Task: estimate the r2SCAN+rVV10 result for Mg₂Al₂SbN₅ (space group #33).
Answer: volume of the unit cell (Z = 4) 481.6 Å³ and volume per atom 12.04 Å³

Task: estimate the MACE-MPA-0 (machine-learned potential) result for Fe₃Ni₄ (space group #146).
Answer: unit cell volume (hexagonal axes) 239.8 Å³, number of formula units Z 3 and volume per atom 11.42 Å³

Task: estimate the DFT (r2SCAN) result for Sc₄As₃S (space group #65).
Answer: unit cell volume (Z = 2) 317.2 Å³

Q: What does r2SCANh give for Sc₂MoO₆ (space group #150)?
A: The conventional cell volume is 311.6 Å³, the number of formula units Z is 3 and the volume per atom is 11.54 Å³.

Task: estimate the DFT (r2SCAN) result for Pt₈Ge (space group #139).
Answer: unit cell volume (18 atoms) 273.7 Å³

Task: estimate the hybrid DFT (HSE06) result for Ca9Si4O16(O2) (space group P21/c).
Answer: cell volume V 886.6 Å³ and number of atoms in the cell 62

Q: What does MACE-MPA-0+D3(BJ) (machine-learned potential) give for WSSe (space group P3m1)?
A: The volume of the conventional unit cell (Z = 4) is 230.7 Å³ and the volume per atom is 19.22 Å³.

Task: estimate the r2SCAN+rVV10 result for HgBrCl (space group Pnma).
Answer: volume of the conventional unit cell (Z = 4) 346.6 Å³ and volume per atom 28.88 Å³

Q: What does DFT (r2SCAN) give for In₄BP₃As₂ (space group #44)?
A: The unit-cell volume is 467.3 Å³ and the number of atoms in the cell is 20.

Q: What does r2SCAN+rVV10 give for Ba₂AuP (space group #11)?
A: The unit cell volume (Z = 2) is 256.4 Å³ and the volume per atom is 32.05 Å³.

Task: estimate the DFT (r2SCAN) result for YMg₂Ga₄ (space group #15).
Answer: cell volume V (28 atoms) 559.2 Å³ and volume per atom 19.97 Å³

Task: estimate the DFT (r2SCAN) result for AcPd3 (space group R-3m).
Answer: volume of the unit cell (hexagonal axes, 36 atoms) 722.9 Å³